First-principles data

Experimentally, YNbO4 (M fergusonite (monoclinic), C2/c) has a highest zone-centre phonon of 815 cm⁻¹ (powder, Raman-active modes only, Raman spectroscopy). At the DFT-PBEsol level, yttrium niobium oxide (YNbO4) in #13 (remark: without LO-TO splitting) shows a highest optical phonon frequency at Γ of 797 cm⁻¹. According to DFT-PBEsol, Ca2LaTaO6 in R-3 (+1.6% biaxial strain in the (0001) plane) (remark: without LO-TO splitting) has a highest optical phonon frequency at Γ of 734 cm⁻¹.